DFT results

| Crystal | Symmetry | System | Theory | Result |
|---|---|---|---|---|
| cubic CoGa(111)/InSe(0001) (P-6m2) stack | - | - | r²SCAN+rVV10 | shortest interatomic distance across the interface 2.25 Å; interface dipole potential step ΔV -0.06 eV |
| C35H27N3O2 | C2 | - | r²SCAN+rVV10 | mh* (3° from a) 3.5 m_e; effective hole mass parallel to b 10 m_e; hole effective mass at 3° from the c* axis 20 m_e |
| stannite CuZn2InS4 | I-42m | Fe on In's site | r²SCAN, against HSE06's band edges | defect acceptor level above the valence band edge 1.32 eV; ionization energy of the deepest defect level, measured from the nearer band edge 0.72 eV; defect emission peak energy 1.15 eV; classical carrier capture barrier ΔEb 1.93 eV |
| EuB2O4Cl | P-1 | - | DFT-r2SCAN | E_hull 33 meV per atom; cohesive energy (E_coh) 6.09 eV atom⁻¹; mass density 4.37 g/cm3 |
| CaYbInS4 | Pnma | - | r²SCAN+rVV10 | E_hull 46 meV per atom; cohesive energy (E_coh) 4.48 eV atom⁻¹; mass density 4.27 g/cm3; formation energy with SOC -1.720 eV atom⁻¹ |
| NbCoRhIn | F-43m | - | DFT-r2SCAN | interband threshold energy Eib 0.66 eV; total solar absorptance of an opaque surface 45 %; fraction of daylight transmitted by a 10-nm-thick film 13 %; mean interband ε″ (800–2500 nm) 16 |
| triclinic VAlO4 | P-1, triclinic | 600 K | DFT-r2SCAN | median heat-carrier MFP 28 nm; median heat-carrier speed 3.9 km s⁻¹; median phonon scattering time for heat-carrying modes 5.9 ps |
| cubic Al7Zn | Fm-3m, cubic | - | DFT-r2SCAN | reflectivity (450 nm) 89 %; reflectivity (550 nm) 88 %; reflectivity (633 nm) 85 %; reflectivity (650 nm) 83 % |